DFT results

## Bi$_4$MnFe$_3$O$_{12}$(102) surface (space group P1, #1)
HSE06, as a correction to r2SCAN+rVV10 results
remark: from the mean of two faces 0.7 eV apart
surface IP (HSE06): 5.37 eV
HSE06 electron affinity of the most stable surface: 2.76 eV